Computed values

crystal; space group; method; result
Rb2Sn2PBi; P3m1; HSE06; unit-cell volume (Z = 1) 217.2 Å³
HfPd2; P6/mmm; r2SCAN+SOC; unit-cell volume (Z = 1) 50.67 Å³
Ta5TiIn2; I4/mmm; HSE06; unit-cell volume (Z = 2) 296.6 Å³
NaInS2; R-3m; r²SCAN; "unit-cell volume (hexagonal axes, 12 atoms) 251.8 Å³; volume per atom 20.98 Å³"
Fe3AlGe2; Cmmm; SevenNet-l3i5 (machine-learned potential); "unit-cell volume 175.7 Å³; number of atoms in the cell 12"
AgI3; R-3m; r2SCAN0; "unit-cell volume (hexagonal axes) 478.1 Å³; number of formula units Z 3"
PbBiAs; P3m1; r2SCAN+rVV10; "unit-cell volume (Z = 3) 270.6 Å³; volume per atom 30.07 Å³"
Co2HfGa; P4/mmm; HSE06; "unit-cell volume 53.51 Å³; number of formula units Z 1"
Tl2NiPdF6; Fm-3m; r2SCAN+U; "unit-cell volume 589.2 Å³; number of formula units Z 4"
TiGe; Cmcm; r2SCAN+SOC; "unit-cell volume (8 atoms) 127.7 Å³; volume per atom 15.97 Å³"
TiNi2; Fd-3m; r²SCAN; "unit-cell volume 293.5 Å³; number of atoms in the cell 24"
PrY3H6; R-3m; r2SCANh; "unit-cell volume (hexagonal axes) 429.9 Å³; number of formula units Z 3"